TiNiIn (space group P$\bar{6}$2m, #189) by r2SCAN => unit-cell volume (Z = 3) 142.2 Å³
NaCaAt$_3$ (space group R3c, #161) by r2SCAN => volume of the conventional unit cell (hexagonal axes, Z = 6) 1286 Å³
TbMgB$_5$O$_{10}$ (space group P2$_1$/c, #14) by r2SCAN => cell volume V (Z = 4) 604.5 Å³
Zn$_4$TeO$_7$ (space group F$\bar{4}$3m, #216) by LDA => cell volume 613.0 Å³, number of formula units Z 4
Ta$_5$Ni$_8$ (space group R$\bar{3}$m, #166) by PBEsol => volume of the conventional unit cell (hexagonal axes, Z = 3) 512.7 Å³, volume per atom 13.15 Å³
TiGeSi (space group Cmmm, #65) by MS0 => volume of the conventional unit cell 180.5 Å³, number of formula units Z 4, volume per atom 15.04 Å³
BaMgAu2In2 (space group P-3m1) by HSE06 => cell volume (Z = 1) 156.9 Å³
CsGdBeTe$_3$ (space group Cmcm, #63) by r2SCAN+rVV10 => volume of the unit cell (24 atoms) 841.2 Å³, volume per atom 35.05 Å³
trirutile ZnSb$_2$O$_6$ by r2SCAN => cell volume (18 atoms) 203.8 Å³
Ir8Ni (space group I4/mmm) by MACE-MPA-0 (machine-learned potential) => unit cell volume 254.1 Å³, number of atoms in the cell 18, volume per atom 14.12 Å³
Sr$_3$Bi$_4$O$_9$ (space group P1, #1) by r2SCAN+rVV10 => unit cell volume 1177 Å³, number of formula units Z 4
Ir$_5$CoAl$_4$ (space group P4/mmm, #123) by PET-OMat-S (machine-learned potential) => unit cell volume (Z = 1) 135.9 Å³, volume per atom 13.59 Å³